Calculated properties

SiSeS(001) surface (C2/m, monoclinic), top layer Se, then S, from the bulk band edges
functional: r²SCAN+rVV10
surface ionization potential (IP): 5.96 eV